Compound  Symmetry  System  Functional  Remark  Result
cubic antiperovskite BiNSr3  -  -  DFT-HSE06  -  ω_max(Γ) in HSE06 without LO-TO splitting 235 1/cm; HSE06-calculated scattering efficiency S of the strongest Raman band above 50 cm⁻¹ 0.0 10⁻⁹ per cm and steradian; HSE06 Raman efficiency summed over all non-longitudinal modes above 50 cm⁻¹ 0.0 10⁻⁹ per cm and steradian
BiO3Zn  No. 146  -  HSE06 + SOC  -  intrinsic carrier density at 900 K 3.9e+16 cm⁻³
Si4TaW  No. 123  -  r2SCAN, with independent particles  -  extinction coefficient κ of the film at a wavelength of 365 nm 2.39; film refractive index at 365 nm 3.97
AgAl2Ga2Mg2  No. 12  -  DFT-r2SCAN  -  resistivity × MFP, worst axis 14.5 ×10⁻¹⁶ Ω m²
Zr3AlN(001) on PdTe(10-10)  -  -  r2SCAN+rVV10  -  work of separation 2.75 J m-2; shortest distance across the interface 2.48 angstrom; contact potential Vc -1.06 eV
Sr2Au4In3Bi  P-4m2  -  DFT-r2SCAN  -  resistivity × MFP, worst axis 40.8 ×10⁻¹⁶ Ω m²
amorphous Ga50Sn23Zn18Zr9 oxide  -  -  r2SCAN with HSE06's shift  a learned potential made the glass  RI at 633 nm 1.988
SnSi3  P3m1  +1.5% biaxial strain in the (0001) plane  DFT-HSE06  -  theoretical band gap 0.50 eV